DFT results

r²SCANh, of the electrons alone, at long wavelengths gives KHI2 [Pmmn] a birefringence magnitude of 0.354 and a refractive index of 1.667.
r²SCAN, of the electrons alone, at long wavelengths gives NaZnAlS3 [Cc] a birefringence magnitude of 0.029 and a refractive index of 2.052.